Calculated properties

When Fr4TeSe (P4/mmm) is calculated with r²SCAN+rVV10, the m_h* (ab plane) is 2.0 m₀ and the hole effective mass along the c axis is 3.4 m₀.

We ran HSE06 + spin-orbit coupling on electrons in pyrite-type SiAs2 (Pa-3) and found that its thermoelectric power (TEP) at 900 K with doping of 1e+18 per cubic centimetre is 12 uV/K, its thermoelectric power (TEP) at 900 K with doping of 1e+19 per cubic centimetre is 12 uV/K, its thermoelectric power (TEP) at 900 K with doping of 1e+20 per cubic centimetre is 12 uV/K and its thermoelectric power (TEP) at 900 K with doping of 1e+21 per cubic centimetre is -2 uV/K.

We ran r²SCAN+rVV10 on ThOS(001) (P4/nmm)/BaTiO3(100) (P4mm) and found that its work of separation is 0.926 J m-2, its shortest interatomic distance across the interface is 2.58 angstrom and its interface dipole potential step ΔV is -0.711 eV.

When VGaSe4 (P21212) is calculated with PBEsol+DMFT, the calculated bandgap is 0.00 eV.

We ran DFT-r2SCAN on YLuO3 (P63/mmc) and found that its 2p orbital population per O atom (occupied states) is 4.9 and its occupied O 2p band center relative to the valence band maximum is -2.05 eV.

When holes in Zn3MgSe4 (I-42m) is calculated with r²SCAN + spin-orbit coupling, the thermoelectric power (TEP) at 600 K with doping of 1e+18 per cubic centimetre is 628 uV/K, the thermoelectric power (TEP) at 600 K with doping of 1e+19 per cubic centimetre is 430 uV/K, the thermoelectric power (TEP) at 600 K with doping of 1e+20 per cubic centimetre is 241 uV/K and the thermoelectric power (TEP) at 600 K with doping of 1e+21 per cubic centimetre is 100 uV/K.

When N-terminated diamond(100) covered by Hf is calculated with r²SCAN with HSE06 band edges (remark: this method failed its lab check), the n-type Schottky barrier height is 4.12 eV and the p-type Schottky barrier height is 1.18 eV.

We ran DFT-r2SCAN on InTl2KF4 (Pm) and found that its formation energy is -2.13 eV atom⁻¹.

When NiFe2Mo (P4/mmm) is calculated with DFT-r2SCAN, the G is 83.6 GPa, the E is 220 GPa, the Poisson's ratio σ is 0.32, the density is 9.25 g/cm^3, the bulk modulus (K) is 196 GPa and the universal elastic anisotropy index is 5.6.

When the CuCo2Sc4 (0001) surface (R-3m) (14.1 Å thick film) is calculated with DFT-r2SCAN, the surface formation energy is 1.12 J m-2.

When Y3NaSiS7 (P63) (at 600 kelvin) is calculated with DFT-r2SCAN, the a-axis lattice thermal conductivity is 1.1 W/m·K, the b-axis lattice thermal conductivity is 1.1 W/m·K and the lattice thermal conductivity κ_l in the c direction is 1.4 W/m·K.

We ran DFT-PBEsol on Te5Se (P1) and found that its density is 6.487 g/cm^3, its mean nearest-neighbour (NN) spacing is 2.801 angstrom, its unit cell dimension a is 4.260 angstrom, its cell length b is 7.189 angstrom, its lattice parameter c is 7.237 angstrom and its Te–neighbour distance averaged over the 2 closest atoms is 2.861 angstrom.

When Zr2NbN3 (R3m) is calculated with DFT-r2SCAN, the volume is 11.6 A^3/atom.

We ran DFT-HSE06 on the point defect La_Sc (site 2 of 2) in ScYO3 (R3) (site fraction 1/8) and found that its substitution energy E_sub is 0.40 eV.

We ran r²SCAN+U on NpRhYO6 (P-31c) and found that its size of the O NMR quadrupolar coupling C_Q is 4.45 MHz and its O NQR frequency ν_NQR (highest line) is 1.23 MHz.

We ran DFT-HSE06 on the point defect Sb_S in stibnite (Sb2S3) (on the 4c site with fractional coordinates (0.38, 0.25, 0.56)) and found that its ε(+1/+3) − E_v is 0.75 eV, its E_c − ε(+1/+3) is 1.08 eV, its ε(-1/+1) − E_v is 1.09 eV and its E_c − ε(-1/+1) is 0.74 eV.

We ran DFT-r2SCAN on CaSiF6 (Fm-3m) and found that its net magnetic moment μ is 0.00 μ_B/atom.

We ran r²SCAN with HSE06 band edges on the point defect F_O in ScY3O6 (R-3) (at (0.03, 0.21, 0.4), Wyckoff 18f, defect E_form minimized over allowed chemical potentials) and found that its formation energy with the Fermi level at midgap is -1.24 eV.

We ran PBEsol on HSE06 bands + spin-orbit coupling on β-BeO and found that its directionally averaged electron mobility at room temperature is 431.4 cm² V⁻¹ s⁻¹, its μ_n (⊥ c, T = 300 K) is 407.1 cm² V⁻¹ s⁻¹, its c-axis electron mobility μ_n (300 K) is 480.0 cm² V⁻¹ s⁻¹, its average in-plane electron mobility at room temperature (strain plane) is 407.1 cm² V⁻¹ s⁻¹ and its μ_n (300 K, normal to strain plane) is 480.0 cm² V⁻¹ s⁻¹.

We ran PBEsol+DMFT at 600 K with a fixed double counting, paramagnetic on Rh2NiSr2 (Cmce) (double counting: fixed, bands: pbesol, kelvin: 600) and found that its band gap of the paramagnetic state from DMFT is 0.0 eV, its DMFT mass enhancement is 1.54, its electronic specific heat coefficient γ per formula unit from dynamical mean-field theory is 25.3 mJ/(mol K²), its largest long-lived local moment along one axis in paramagnetic DMFT is 0.27 μB and its max. local √⟨m_z²⟩ (DMFT) is 1.08 μB.

When Ga4HgSb4Te (R3m) (-1% [11-20] uniaxial strain) is calculated with PET-OMat-S (machine-learned potential) (remark: without LO-TO splitting), the maximum zone-center phonon frequency (no LO-TO splitting) is 210 cm^-1.

We ran DFT-HSE06 on Ni2PdW (I-4m2) (remark: without LO-TO splitting) and found that its maximum zone-center phonon frequency (no LO-TO splitting) is 275 cm^-1.

We ran DFT-r2SCAN on Ta4LaO12 (Im-3m) and found that its average QTAIM atomic volume of La is 16.9 Å3, its average QTAIM atomic volume of Ta is 9.0 Å3 and its average QTAIM atomic volume of O is 15.2 Å3.

When CuWO3F2 (P21/m) is calculated with DFT-r2SCAN, the net magnetic moment μ is 0.14 μ_B/atom.

We ran r²SCAN+rVV10 on RuAl(110) on a MgSiN2(100) (β-NaFeO2 type) substrate (remark: this method failed its lab check) and found that its work of separation is 2.19 J m-2, its metal–substrate work of adhesion W_a (not exceeding 2σ_metal) is 2.19 J m-2 and its contact angle is 101 °.

We ran r²SCAN+U on SrFe2S4O12 (P2/m) (at 300 kelvin) and found that its cubic force at classical thermal amplitudes (% of harmonic) is 15, its four-phonon percentage of the total scattering rate of heat-carrying phonons is 13 and its Wigner coherence term as a percentage of total κ_L is 11.

We ran DFT-r2SCAN on Nb31VGe15B (Cm) and found that its volume is 16.8 A^3/atom.

We ran r²SCAN with HSE06 band edges on interstitial O in GeAt4O12 (P-1) and found that its no-phonon line energy for electron trapping by the defect in charge state -1 is 1.97 eV, its Franck-Condon shift d_FC for capture of an electron by a center of charge -1 is 1.38 eV, its average phonon energy ⟨ħω⟩ for electron trapping at a defect of charge -1 is 53 meV, its lower-bound Huang-Rhys factor for capture of an electron by the defect with charge -1 is 26.3 and its classical nonradiative multiphonon (NMP) barrier for electron capture in charge state -1 is 0.06 eV.

We ran PET-OMat-S (machine-learned potential) on Zn substituting for Cd in ilmenite CdSnO3 (R-3) (1 in 8) and found that its substitution energy E_sub is -0.18 eV.

We ran DFT-r2SCAN on Ni2ScGe3 (I4/mmm) and found that its ρλ along the worst axis is 19.2 ×10⁻¹⁶ Ω m².

We ran DFT-r2SCAN on Mg2SiO4 (P-3m1) and found that its G is 74 GPa and its E is 186 GPa. Experimentally, Mg2SiO4 (forsterite, Pnma) has a shear modulus of 80.5 GPa (298 K, Voigt-Reuss-Hill average). Experimentally, Mg2SiO4 (orthorhombic, Pnma) has a Young's modulus of 201 GPa (polycrystal, 293 K).

When Pmn21 Cu2HgSiS4(110) on P63mc GaN(10-10) is calculated with r²SCAN+rVV10 with HSE06 band edges, the ΔE_v (Cu2HgSiS4 relative to GaN) is 1.29 eV and the ΔE_c (Cu2HgSiS4 relative to GaN) is -0.27 eV.